{"formula": "PaNa₃F₈", "sg": "I4/mmm, tetragonal", "xc": "r2SCAN", "average QTAIM charge of Na [e]": 0.92, "average QTAIM charge of Pa [e]": 3.28, "average QTAIM charge of F [e]": -0.75}
{"formula": "AmSr₂K₃O₆", "sg": "C2/m, monoclinic", "xc": "r2SCAN", "E_f [eV/atom]": -2.45}
{"formula": "AuSn(0001) on a CaCrO₄(100) substrate", "xc": "r2SCAN+rVV10", "d_min (film–substrate) [Å]": 2.16, "interfacial dipole shift [eV]": -0.742}
{"formula": "CuZn3InS5", "sg": "P1", "case": "S vacancy, site 1a at 0.37 0.2 0.4", "xc": "r2SCAN with HSE06 band edges", "remark": "further charges may be stable", "(0/2+) defect level above the top of the valence band [eV]": 1.00, "(0/2+) defect level below the bottom of the conduction band [eV]": 1.18}
{"formula": "AlLaN₂", "sg": "I-42d, tetragonal", "xc": "r2SCAN", "E_f [eV/atom]": -1.43}
{"formula": "β-Lu₂Si₂O₇", "case": "lutetium diffusion via vacancies, ion charge: 3, path: the easiest", "xc": "r2SCAN on a learned potential's paths", "barrier height for migration [eV]": 1.48}
{"formula": "MgBaGe₂", "sg": "Pnma, orthorhombic", "xc": "r2SCAN", "interband ε_2 at 3 eV": 20, "interband ε_2 at 5 eV": 6.6}
{"formula": "cubic double perovskite TaGaSr₂O₆", "xc": "r2SCAN shifted to the HSE06 gap", "static index of refraction (electronic only)": 1.99, "high-frequency dielectric constant ε_∞": 3.95, "refractive index n (λ = 589 nm)": 2.02, "V-number": 41, "direct absorption edge (α = 1 μm⁻¹) [eV]": 5.80, "calculated onset–gap separation (E_onset − E_gap) [eV]": 0.21}
{"formula": "Cu₄MgCaSr₂Sb₄", "sg": "C2/m, monoclinic", "case": "biaxially strained by -1% in the (001) plane", "xc": "r2SCAN", "average DOS within approximately ±0.4 eV of the Fermi level [states/eV per atom]": 0.087, "E_strain [meV atom⁻¹]": 1.680, "direction-averaged in-plane stress σ_ip (positive for tension) [GPa]": -1.148}
{"formula": "ZnLi₃", "sg": "Fm-3m, cubic", "xc": "PBEsol", "conduction-electron mean free path at 300 K [nm]": 4.922}
{"formula": "Ga₂MgSe₄", "sg": "R-3m, rhombohedral", "case": "at 600 kelvin", "xc": "r2SCAN+rVV10", "phonon frequency below which 50% of the heat is carried [cm^-1]": 54, "phonon frequency below which 90% of the heat is carried [cm^-1]": 100}
{"formula": "CaZr(SO4)3", "sg": "R3c", "xc": "r2SCAN", "average Bader volume of Ca [Å3]": 12.1, "average Bader volume of Zr [Å3]": 10.3, "average Bader volume of S [Å3]": 3.5, "average Bader volume of O [Å3]": 17.1}
{"formula": "SrTiO3", "case": "N migration by the interstitial mechanism, tetragonal, charge +3", "xc": "RPA+ on r2SCAN's orbitals", "remark": "this method missed its lab check", "barrier height for (0 0 1) in-plane migration [eV]": 0.36}
{"formula": "Nb₁₄TaHf", "sg": "Cmmm, orthorhombic", "xc": "the RPA on the bulk modulus (on r2SCAN's orbitals)", "B_0 (RPA) [GPa]": 169}
{"formula": "K₂Cu₃Se₄O₁₂", "sg": "P-1, triclinic", "xc": "r2SCAN+U", "nearest-neighbour Se–O distance [Å]": 1.65, "nearest-neighbour Cu–O distance [Å]": 1.93, "nearest-neighbour K–O distance [Å]": 2.73}
{"formula": "C₅H₇N₅O₆", "sg": "P-1, triclinic", "xc": "r2SCAN+rVV10", "electron effective mass at 11° from [1−11] [m_e]": 1.3, "electron effective mass at 14° from the normal to the bc plane [m_e]": 1.7, "electron effective mass m_e* (16° off the b-axis) [m_e]": 4.0}